formula & symmetry & case & measured & functional & remark & result \\
\hline
NbWPd2 & Pmmm & - & - & PBEsol+DMFT & - & γ 5.840 mJ/(mol K²) \\
LuCoPb & P63/mmc & - & - & PBEsol+DMFT & - & γ 8.703 mJ/(mol K²) \\
amorphous Ge46S40Te14 & - & - & - & r2SCAN+rVV10 & a learned potential made the glass & phonon contribution to the entropy at 300 K 4.37 k_B per atom; zero-point vibrational energy 32.5 meV/atom \\
TaMoS4 & Pmma, orthorhombic & 2D sheet, layer count 2 & - & PBEsol+DMFT & - & γ 5.850 mJ/(mol K²) \\
SrZnOS & Cmc21, orthorhombic & - & - & r²SCAN & - & vibrational contribution to the entropy at 50 K 10.8 J/(mol K); vibrational contribution to the entropy at 100 K 36.0 J/(mol K); vibrational contribution to the entropy at 200 K 81.2 J/(mol K); vibrational contribution to the entropy at 298 K 114.4 J/(mol K); vibrational contribution to the entropy at 600 K 179.6 J/(mol K); vibrational contribution to the entropy at 1000 K 229.6 J/(mol K) \\
RuPdAlGa & Pmmm & - & - & PBEsol+DMFT & - & γ 3.020 mJ/(mol K²) \\
PdF3 & P321, trigonal & - & - & PBEsol+DMFT & - & γ 14.112 mJ/(mol K²) \\
Cs2Pu3O6 & C2/m & - & - & r²SCAN & - & energy above the hull (EAH) 35 meV/atom; cohesive energy E_c 5.45 eV atom⁻¹; density of states at the Fermi level 0.39 per eV per atom; bare Sommerfeld coefficient 10.0 mJ/(mol K²); mass density 7.81 g cm⁻³; formation enthalpy with spin-orbit coupling -2.895 eV atom⁻¹ \\
Sr5Mg4In4 & I4/m, tetragonal & - & - & r²SCAN & - & energy above the hull (EAH) 37 meV/atom; cohesive energy E_c 2.32 eV atom⁻¹; density of states at the Fermi level 0.67 per eV per atom; bare Sommerfeld coefficient 20.5 mJ/(mol K²); mass density 3.94 g cm⁻³ \\
ordered W0.75Mo0.25 & Cmmm, orthorhombic & - & - & PBEsol+DMFT & - & γ 1.183 mJ/(mol K²) \\
Ca2MgN2 & P21/c, monoclinic & - & - & r²SCAN & - & vibrational contribution to the entropy at 50 K 4.0 J/(mol K); vibrational contribution to the entropy at 100 K 20.5 J/(mol K); vibrational contribution to the entropy at 200 K 63.0 J/(mol K); vibrational contribution to the entropy at 298 K 100.0 J/(mol K); vibrational contribution to the entropy at 600 K 178.5 J/(mol K); vibrational contribution to the entropy at 1000 K 240.0 J/(mol K) \\
Sr3Pd3Zn2 & Cmcm & - & - & r²SCAN & - & energy above the hull (EAH) 20 meV/atom; cohesive energy E_c 3.15 eV atom⁻¹; density of states at the Fermi level 0.40 per eV per atom; bare Sommerfeld coefficient 7.60 mJ/(mol K²); mass density 6.25 g cm⁻³ \\
Mn3CrO8 & P63mc, hexagonal & - & - & r2SCAN+U & - & vibrational contribution to the entropy at 50 K 5 J/(mol K); vibrational contribution to the entropy at 100 K 24 J/(mol K); vibrational contribution to the entropy at 200 K 90 J/(mol K); vibrational contribution to the entropy at 298 K 161 J/(mol K); vibrational contribution to the entropy at 600 K 332 J/(mol K); vibrational contribution to the entropy at 1000 K 475 J/(mol K) \\
YPSe & Pnma, orthorhombic & - & - & r²SCAN & - & energy above the hull (EAH) 28 meV/atom; cohesive energy E_c 4.97 eV atom⁻¹; density of states at the Fermi level 0.007 per eV per atom; bare Sommerfeld coefficient 0.048 mJ/(mol K²); mass density 5.16 g cm⁻³ \\
AuCu & P-6m2, hexagonal & - & AuCu (phase not stated): heat capacity = 11.9 cal/(mol K) (298.15 K); AuCu (ordered, face-centred tetragonal, P4/mmm): linear thermal expansion coefficient = 13.3 10⁻⁶/K (293 K) & GGA-PBEsol & - & softest optical mode frequency at q = 0 (negative if unstable) 96.78 cm^-1; mean linear expansion coefficient α at 300 K 15.23 ppm/K; linear thermal expansion coefficient perpendicular to the c axis at 300 K 17.75 ppm/K; linear thermal expansion coefficient parallel to the c axis at 300 K 10.18 ppm/K; Grüneisen constant γ at 300 K 2.767; C_p at 300 K 50.62 J/(mol K) \\
TiNi3Si2 & P-6m2 & - & - & PBEsol+DMFT & - & γ 19.194 mJ/(mol K²) \\
Ag2VO2(AsO4) & P-1, triclinic & - & - & r²SCAN & - & vibrational contribution to the entropy at 50 K 43 J/(mol K); vibrational contribution to the entropy at 100 K 96 J/(mol K); vibrational contribution to the entropy at 200 K 185 J/(mol K); vibrational contribution to the entropy at 298 K 255 J/(mol K); vibrational contribution to the entropy at 600 K 403 J/(mol K); vibrational contribution to the entropy at 1000 K 524 J/(mol K) \\
Ta4Nb3Rh & P4/mmm, tetragonal & - & - & r²SCAN & - & energy above the hull (EAH) 56 meV/atom; cohesive energy E_c 7.22 eV atom⁻¹; density of states at the Fermi level 1.00 per eV per atom; bare Sommerfeld coefficient 18.88 mJ/(mol K²); mass density 13.16 g cm⁻³; formation enthalpy with spin-orbit coupling -0.152 eV atom⁻¹ \\
CrV2Se2S4 & Pc, monoclinic & - & - & r2SCAN+rVV10 & - & constant-volume heat capacity (Cv, 50 K) 32.4 J/(mol K); constant-volume heat capacity (Cv, 100 K) 98.1 J/(mol K); constant-volume heat capacity (Cv, 200 K) 172.8 J/(mol K); constant-volume heat capacity (Cv, 298 K) 198.0 J/(mol K); constant-volume heat capacity (Cv, 600 K) 217.8 J/(mol K); constant-volume heat capacity (Cv, 1000 K) 222.3 J/(mol K) \\
Y3RhPt8 & R3m, rhombohedral & - & - & r²SCAN & - & energy above the hull (EAH) 86 meV/atom; cohesive energy E_c 6.19 eV atom⁻¹; density of states at the Fermi level 0.76 per eV per atom; bare Sommerfeld coefficient 21.5 mJ/(mol K²); mass density 14.74 g cm⁻³; formation enthalpy with spin-orbit coupling -0.906 eV atom⁻¹ \\
SrMgIn6 & Amm2, orthorhombic & - & - & r²SCAN & - & energy above the hull (EAH) 85 meV/atom; cohesive energy E_c 2.45 eV atom⁻¹; density of states at the Fermi level 0.48 per eV per atom; bare Sommerfeld coefficient 8.96 mJ/(mol K²); mass density 6.01 g cm⁻³ \\
FeRhSe2 & P-4m2 & sheet, 2 layers & - & PBEsol+DMFT & - & γ 5.432 mJ/(mol K²) \\
La2Y2In & R-3m, rhombohedral & - & - & r²SCAN & - & energy above the hull (EAH) 84 meV/atom; cohesive energy E_c 3.92 eV atom⁻¹; density of states at the Fermi level 0.90 per eV per atom; bare Sommerfeld coefficient 10.60 mJ/(mol K²); mass density 5.67 g cm⁻³ \\
C14 Laves phase ScTc2 & - & - & - & r²SCAN & - & energy above the hull (EAH) 0.0 meV/atom; cohesive energy E_c 5.84 eV atom⁻¹; density of states at the Fermi level 1.04 per eV per atom; bare Sommerfeld coefficient 7.38 mJ/(mol K²); mass density 7.95 g cm⁻³ \\